Sr2HfTiO6 (space group I4/m, tetragonal) / SevenNet-l3i5 (machine-learned potential) / volume of the unit cell (20 atoms): 261.6 Å³ / volume per atom: 13.08 Å³
ZrCl3 (space group P6_3/m, hexagonal) / r2SCAN+D4 / unit-cell volume (Z = 2): 222.8 Å³ / volume per atom: 27.85 Å³
Sc10V10C19 (space group R-3m, rhombohedral) / DFT (r2SCAN) / cell volume (hexagonal axes, Z = 3): 1275 Å³ / volume per atom: 10.90 Å³
Al35Si2P35 (space group P3m1, trigonal) / DFT (r2SCAN) / cell volume: 1481 Å³ / number of atoms in the cell: 72
CoNiAu2Sn4 (space group P2/m) / DFT (r2SCAN) / cell volume (Z = 1): 155.4 Å³
Ba2Pd2Zn (space group C2/c) / DFT (r2SCAN) / volume of the conventional unit cell: 528.6 Å³ / number of formula units Z: 4
CsCl-type ZrRu / DFT (r2SCAN) / cell volume: 34.62 Å³ / number of atoms in the cell: 2
WTiGeSi3 (space group P4/mmm) / DFT-PBEsol / unit cell volume (Z = 2): 167.7 Å³ / volume per atom: 13.97 Å³
MgZnSe2 (space group P3m1) / DFT-PBEsol / volume of the unit cell (4 atoms): 97.02 Å³
WNi12Ga3 (space group P4/mmm, tetragonal) / DFT (r2SCAN) / unit cell volume (Z = 1): 179.2 Å³
BaSnO2 (space group Pmmn, orthorhombic) / MS0 / volume of the unit cell: 198.9 Å³ / number of atoms in the cell: 8
Pb4Sn4S4Te3Se (space group Cm, monoclinic) / DFT (r2SCAN) (remark: doubtful: the cells may differ in a second way, such as a distortion that only some of them made, so their differences needn't come from the stated change) / cell volume V (32 atoms): 942.7 Å³
La4IrPtI2 (space group P2/m, monoclinic) / r2SCAN+rVV10 / cell volume V: 256.7 Å³ / number of atoms in the cell: 8 / volume per atom: 32.09 Å³
CsRb3Pt2H4 (space group Amm2) / HISS / unit cell volume: 486.3 Å³ / number of formula units Z: 2
SrZrN2 (space group Imma, orthorhombic) / hybrid DFT (HSE06) / cell volume V (32 atoms): 462.1 Å³
Cs3VF5 (space group P6_3/mcm, hexagonal) / r2SCAN+U / cell volume V (18 atoms): 381.2 Å³
Zr3MoC2N2 (space group P-6m2, hexagonal) / PET-OMAD-S (machine-learned potential) / cell volume: 91.51 Å³ / number of formula units Z: 1 / volume per atom: 11.44 Å³
W2Si (space group Fddd) / MACE-MPA-0 (machine-learned potential) / unit-cell volume: 692.4 Å³ / number of atoms in the cell: 48
ZnCdSn2O6 (space group R3) / MACE-MPA-0 (machine-learned potential) / cell volume (hexagonal axes, 30 atoms): 379.7 Å³
Zr3TiV6Ir2 (space group R3m, rhombohedral) / r2SCAN+SOC / unit cell volume (hexagonal axes): 579.4 Å³ / number of formula units Z: 3 / volume per atom: 16.10 Å³
CsZr12Sb8N8 (space group R-3m) / DFT (r2SCAN) / volume of the unit cell (hexagonal axes): 1886 Å³ / number of atoms in the cell: 87
V2CAs MAX phase / DFT-PBE / cell volume V (Z = 2): 95.36 Å³
Na2CuSbS4 (space group I-4, tetragonal) / hybrid DFT (HSE06) / conventional cell volume: 395.0 Å³ / number of formula units Z: 2
AgGaTeS (space group I2_12_12_1, orthorhombic) / DFT-PBEsol / unit cell volume (16 atoms): 399.8 Å³ / volume per atom: 24.99 Å³
Nb5W3 (space group P4/mmm, tetragonal) / DFT (r2SCAN) / unit cell volume: 136.9 Å³ / number of formula units Z: 1
CuC2NH2Br (space group P-1, triclinic) / r2SCAN+D3(BJ) / cell volume V: 185.9 Å³ / number of atoms in the cell: 14
Bi2BeO4 (space group Fddd, orthorhombic) / B3LYP / conventional cell volume (Z = 8): 789.0 Å³ / volume per atom: 14.09 Å³
NaCl-type ZnS / PET-OMat-S (machine-learned potential) / volume of the conventional unit cell (8 atoms): 133.4 Å³
TiO2 (space group P3_221, trigonal) / DFT-PBEsol / cell volume V: 177.2 Å³ / number of atoms in the cell: 9
CoNiTe2 (space group P-3m1, trigonal) / SevenNet-l3i5 (machine-learned potential) / unit-cell volume (4 atoms): 71.95 Å³ / volume per atom: 17.99 Å³
GeZnO2 (space group P4mm, tetragonal) / rev-vdW-DF2 / volume of the unit cell: 60.22 Å³ / number of atoms in the cell: 4
Al2NP (space group R-3m, rhombohedral) / PET-OMAD-S (machine-learned potential) / cell volume V (hexagonal axes, 12 atoms): 141.9 Å³